r²SCAN predicts that lanthanum cobalt ruthenium silicide (La4CoRu3Si4) (P-4m2) has an E_above_hull of 14 meV per atom, a cohesion energy of 5.62 eV atom⁻¹, a D(EF) of 0.64 per eV per atom, a γ_bare of 18.0 mJ/(mol K²) and a density of 6.73 g/cm^3. r²SCAN gives the Rh-Pt-Sn compound Rh3PtSn (P-1) an E_above_hull of 56 meV per atom, a cohesion energy of 5.27 eV atom⁻¹, a D(EF) of 0.95 per eV per atom, a γ_bare of 11.15 mJ/(mol K²), a density of 13.6 g/cm^3 and a formation energy with SOC of -0.211 eV atom⁻¹. r2SCAN+rVV10 predicts that chromium molybdenum selenide (CrMoSe4) (P-6m2) has an E_above_hull of 79 meV per atom, a cohesion energy of 4.07 eV atom⁻¹, a D(EF) of 0.11 per eV per atom, a γ_bare of 1.50 mJ/(mol K²) and a density of 6.23 g/cm^3. r2SCAN+rVV10 predicts that CoSc6Te5 (C2/m) has an E_above_hull of 6 meV per atom, a cohesion energy of 4.74 eV atom⁻¹, a D(EF) of 0.20 per eV per atom, a γ_bare of 5.6 mJ/(mol K²), a density of 5.44 g/cm^3 and a formation energy with SOC of -1.171 eV atom⁻¹. r²SCAN gives the Ba-Pd-Pt compound Ba2PdPt2 (C2/c) an E_above_hull of 74 meV per atom, a cohesion energy of 4.66 eV atom⁻¹, a D(EF) of 0.27 per eV per atom, a γ_bare of 3.20 mJ/(mol K²), a density of 10.14 g/cm^3 and a formation energy with SOC of -0.713 eV atom⁻¹. r²SCAN gives Ag2TeS (C2) an E_above_hull of 58 meV per atom, a cohesion energy of 2.78 eV atom⁻¹, a D(EF) of 0.34 per eV per atom, a γ_bare of 3.20 mJ/(mol K²), a density of 6.68 g/cm^3 and a formation energy with SOC of -0.038 eV atom⁻¹. r²SCAN predicts that the Y-Pd-Au compound Y3Pd2Au3 (P-62m) has an E_above_hull of 14 meV per atom, a cohesion energy of 4.77 eV atom⁻¹, a D(EF) of 0.62 per eV per atom, a γ_bare of 11.68 mJ/(mol K²), a density of 10.46 g/cm^3 and a formation energy with SOC of -0.926 eV atom⁻¹. r²SCAN gives strontium hafnium iridium oxide (Sr2HfIrO6) (C2/m) an E_above_hull of 5 meV per atom, a cohesion energy of 6.16 eV atom⁻¹, a D(EF) of 0.35 per eV per atom, a γ_bare of 8.3 mJ/(mol K²), a density of 8.24 g/cm^3 and a formation energy with SOC of -2.762 eV atom⁻¹. r²SCAN gives the Ba-Ag-Ga compound Ba2AgGa7 (P-4m2) an E_above_hull of 7 meV per atom, a cohesion energy of 3.15 eV atom⁻¹, a D(EF) of 0.34 per eV per atom, a γ_bare of 7.9 mJ/(mol K²) and a density of 6.40 g/cm^3. r²SCAN gives magnesium tin nitride (Mg6Sn2N) (Fm-3m) an E_above_hull of 53 meV per atom, a cohesion energy of 2.77 eV atom⁻¹, a D(EF) of 0.36 per eV per atom, a γ_bare of 7.56 mJ/(mol K²), a density of 3.85 g/cm^3 and a formation energy with SOC of -0.378 eV atom⁻¹. r²SCAN predicts that the Ba-Au-Zn compound BaAuZn2 (Cmcm) has an E_above_hull of 58 meV per atom, a cohesion energy of 2.53 eV atom⁻¹, a D(EF) of 0.51 per eV per atom, a γ_bare of 4.80 mJ/(mol K²), a density of 7.82 g/cm^3 and a formation energy with SOC of -0.443 eV atom⁻¹. r²SCAN predicts that the La-Mg-Pt-Ga compound LaMg2PtGa (I4mm) has an E_above_hull of 63 meV per atom, a cohesion energy of 3.89 eV atom⁻¹, a D(EF) of 0.62 per eV per atom, a γ_bare of 7.35 mJ/(mol K²), a density of 6.78 g/cm^3 and a formation energy with SOC of -0.709 eV atom⁻¹. r²SCAN gives lanthanum gold silicide (LaAu4Si2) (Cmmm) an E_above_hull of 0.0 meV per atom, a cohesion energy of 4.38 eV atom⁻¹, a D(EF) of 0.31 per eV per atom, a γ_bare of 5.11 mJ/(mol K²), a density of 12.21 g/cm^3 and a formation energy with SOC of -0.544 eV atom⁻¹. r²SCAN gives Ba2AuGe (P21/m) an E_above_hull of 74 meV per atom, a cohesion energy of 3.52 eV atom⁻¹, a D(EF) of 0.62 per eV per atom, a γ_bare of 5.88 mJ/(mol K²), a density of 6.68 g/cm^3 and a formation energy with SOC of -0.684 eV atom⁻¹. r²SCAN gives the Fe-Pt compound Fe5Pt (Cmmm) an E_above_hull of 27 meV per atom, a cohesion energy of 4.97 eV atom⁻¹, a D(EF) of 0.46 per eV per atom, a γ_bare of 6.60 mJ/(mol K²), a density of 10.43 g/cm^3 and a formation energy with SOC of -0.132 eV atom⁻¹. r²SCAN gives the Fe-Rh-Pt compound FeRhPt3 (Cmcm) an E_above_hull of 11 meV per atom, a cohesion energy of 5.66 eV atom⁻¹, a D(EF) of 0.68 per eV per atom, a γ_bare of 7.95 mJ/(mol K²), a density of 17 g/cm^3 and a formation energy with SOC of -0.216 eV atom⁻¹.